Sr4CaO5 (R-3m); DFT-r2SCAN; volume of the conventional unit cell (hexagonal axes, 30 atoms): 493.8 Å³
Y2Ni8SnGe (Immm); DFT-HSE06; unit cell volume: 346.0 Å³; number of formula units Z: 2
La2Zn4Ge2CN (C2/m); DFT-PBEsol; cell volume V: 335.6 Å³; number of atoms in the cell: 20
AgHg2InSe3S (Cm); r²SCAN+rVV10; conventional cell volume: 437.1 Å³; number of formula units Z: 2
SnBeSe2 (P6_3mc); BEEF-vdW; unit cell volume: 198.1 Å³; number of formula units Z: 2; volume per atom: 24.77 Å³
Rb2Pb2Cl3IBr2 (Pmm2); DFT-r2SCAN; unit cell volume: 403.7 Å³; number of formula units Z: 1
Lu3Si4H2 (P-62m); DFT-r2SCAN; unit-cell volume: 145.7 Å³; number of atoms in the cell: 9
Ba3CaTe4 (Cmmm); DFT-HSE06; volume of the unit cell: 653.5 Å³; number of formula units Z: 2; volume per atom: 40.84 Å³
CaZnSn2 (Cmc21); DFT-r2SCAN; cell volume (32 atoms): 854.1 Å³
spinel Y2MgSe4; DFT-PBE; volume of the unit cell (Z = 8): 1590 Å³; volume per atom: 28.40 Å³
Li7BiS2 (C2/m); r²SCANh; cell volume (Z = 4): 681.2 Å³; volume per atom: 17.03 Å³
NaCuC2 (P4/mmm); MACE-MPA-0 (machine-learned potential); unit cell volume: 70.97 Å³; number of atoms in the cell: 4
Zn6SeTe5 (P-4m2); DFT-PBEsol; conventional cell volume: 323.2 Å³; number of atoms in the cell: 12; volume per atom: 26.94 Å³
Cd5SSeTe3 (Cm); DFT-PBEsol; unit cell volume: 615.6 Å³; number of atoms in the cell: 20
TiZrO4 (P-4m2); MACE-MPA-0 (machine-learned potential); unit cell volume (6 atoms): 66.38 Å³; volume per atom: 11.06 Å³
Ti3Mo2Ru5 (P4/mmm); MACE-MPA-0 (machine-learned potential); cell volume V (Z = 1): 146.7 Å³; volume per atom: 14.67 Å³
Zr36CrGe17N18 (P-6m2); DFT-r2SCAN; unit cell volume: 1144 Å³; number of atoms in the cell: 72
Mg2Y2LuIn (P-3m1); r²SCAN+SOC; unit cell volume: 157.7 Å³; number of formula units Z: 1
CdI2-type germanium diiodide; B3LYP (remark: it relaxed far from the starting structure); conventional cell volume: 191.4 Å³; number of atoms in the cell: 3
Be2Ta3 (P4/mbm); PET-OMat-S (machine-learned potential); conventional cell volume: 141.6 Å³; number of formula units Z: 2
Li3Si (Fm-3m); DFT-PBE; unit cell volume (16 atoms): 231.7 Å³
Hf4TiSSe9 (Cm); HSE06+D3; cell volume V: 738.2 Å³; number of formula units Z: 2
Sc5Ge3 (P6_3/mcm); rVV10; cell volume (Z = 2): 326.2 Å³
cubic CdO2 (Pa-3); DFT-r2SCAN; unit cell volume: 150.1 Å³; number of formula units Z: 4
Ba7O2(O2)5 (I4mm); DFT-r2SCAN; cell volume (38 atoms): 686.3 Å³; volume per atom: 18.06 Å³
Tl2CdSnTe4 (I-42m); DFT-r2SCAN; unit cell volume: 543.7 Å³; number of formula units Z: 2
YbOBr (P4/nmm); sX-LDA; unit cell volume (Z = 2): 110.1 Å³; volume per atom: 18.35 Å³
AuAlO2 (P3m1); DFT-PBEsol; conventional cell volume: 51.14 Å³; number of atoms in the cell: 4
CuBiS2 (Pnma); DFT-PBE; volume of the unit cell (16 atoms): 358.2 Å³
Ba5Pb11F32 (Pm); PBE0; volume of the conventional unit cell: 823.7 Å³; number of atoms in the cell: 48
MgAgIn2 (P4/mmm); DFT-r2SCAN; cell volume V (4 atoms): 85.40 Å³
molybdenum diphosphide (C2/m); HISS; cell volume: 169.5 Å³; number of formula units Z: 4